At the HSE03 level, Au4Ag2ZnCd (I4/mmm) shows a unit-cell volume of 281.0 Å³, a number of formula units Z of 2 and a volume per atom of 17.56 Å³.

According to DFT-r2SCAN, K6Si2O7 (P21/c) has a volume of the conventional unit cell of 509.6 Å³ and a number of atoms in the cell of 30.

According to BEEF-vdW, ScPtAg (I4mm) has a cell volume V (Z = 2) of 111.0 Å³.

At the DFT (LDA) level, ZnAlAsSe (R3m) shows a conventional cell volume (hexagonal axes) of 264.6 Å³ and a number of atoms in the cell of 12.

At the DFT-HSE06 level, MgZrPtAg (F-43m) shows a cell volume V (Z = 4) of 287.7 Å³.

According to B3PW91, LaSO (Cmce) has a unit-cell volume of 467.9 Å³ and a number of atoms in the cell of 24.

According to rMS-RPBEl, Li2InCl3 (Immm) has a unit cell volume of 288.5 Å³, a number of atoms in the cell of 12 and a volume per atom of 24.04 Å³.

At the DFT-PBE level, PbZrF6 (Ama2) shows a volume of the conventional unit cell of 829.4 Å³ and a number of formula units Z of 4.

According to DFT-r2SCAN, Ta3Ir6Cu2Au (Immm) has a unit-cell volume of 356.2 Å³, a number of atoms in the cell of 24 and a volume per atom of 14.84 Å³.

According to PET-OMAD-S (machine-learned potential), rock-salt SrS has a unit cell volume of 212.7 Å³, a number of atoms in the cell of 8 and a volume per atom of 26.59 Å³.

According to DFT-PBEsol, Ru2SiGe (P3m1) has a unit cell volume of 155.4 Å³ and a number of formula units Z of 3.

According to DFT-r2SCAN, ScPd6Sn (Fm-3m) has a volume of the conventional unit cell of 506.9 Å³ and a number of atoms in the cell of 32.

According to MACE-MPA-0 (machine-learned potential), BPO4 (C2) has a volume of the conventional unit cell of 415.1 Å³, a number of atoms in the cell of 36 and a volume per atom of 11.53 Å³.

At the MACE-MPA-0+D3(BJ) (machine-learned potential) level, ordered AlP0.5As0.5 (P3m1) shows a volume of the unit cell of 256.8 Å³ and a number of atoms in the cell of 12.

At the DFT-r2SCAN level, Ni5Ir3 (Cmmm) shows a cell volume V of 192.0 Å³, a number of atoms in the cell of 16 and a volume per atom of 12.00 Å³.

At the DFT-r2SCAN level, BiSc2O2 (I4/mmm) shows a unit-cell volume of 171.5 Å³ and a number of atoms in the cell of 10.

At the MS2 level, Zn3P2S8 (P-4n2) shows a volume of the conventional unit cell (Z = 2) of 555.6 Å³.

At the DFT-PBE level, CuO (P42/mmc) shows a volume of the conventional unit cell (Z = 2) of 44.85 Å³ and a volume per atom of 11.21 Å³.

According to DFT-r2SCAN, LiMoCl6 (R-3) has a unit-cell volume (hexagonal axes) of 551.6 Å³ and a number of atoms in the cell of 24.

At the MACE-MPA-0 (machine-learned potential) level, Ta4Co (I4/m) shows a conventional cell volume of 166.0 Å³ and a number of formula units Z of 2.

According to DFT (LDA), Ba3AsClBr2 (P4/mmm) has a cell volume V of 261.5 Å³ and a number of formula units Z of 1.

According to MACE-MPA-0 (machine-learned potential), MoWFe2Ga4Ge4 (I-42m) has a conventional cell volume of 374.8 Å³ and a number of formula units Z of 2.

At the MS-PBEl level, Ti6O (Cmmm) shows a cell volume (Z = 2) of 212.5 Å³.

According to r²SCAN+D3(BJ)-ATM, TlGaCl2F4 (C2/m) has a unit cell volume of 258.7 Å³, a number of atoms in the cell of 16 and a volume per atom of 16.17 Å³.

At the PET-OMAD-S (machine-learned potential) level, PbSi4Ge5 (I-4m2) shows a cell volume V (Z = 2) of 459.9 Å³.

At the DFT-r2SCAN level, Pt3Sn (P63/mmc) shows a unit cell volume (8 atoms) of 130.8 Å³.

At the optB88-vdW level, YIr2Sn (I4/mmm) shows a unit cell volume of 150.4 Å³ and a number of formula units Z of 2.

At the DFT-r2SCAN level, Na3Lu4YAg2O10 (P-3m1) shows a unit cell volume (Z = 1) of 285.8 Å³.

At the DFT-r2SCAN level, ScMgH4 (P4/mmm) shows a cell volume V of 52.98 Å³ and a number of formula units Z of 1.

According to PET-OMat-S (machine-learned potential), Ag2ZnGeSe4 (I-42m) has a volume of the conventional unit cell of 411.9 Å³ and a number of atoms in the cell of 16.

At the MACE-MPA-0 (machine-learned potential) level, Pb2TiZrO6 (Fm-3m) shows a unit cell volume of 546.0 Å³ and a number of formula units Z of 4.

According to DFT-r2SCAN, InGaP2 (P-4m2) has a conventional cell volume of 183.2 Å³, a number of formula units Z of 2 and a volume per atom of 22.90 Å³.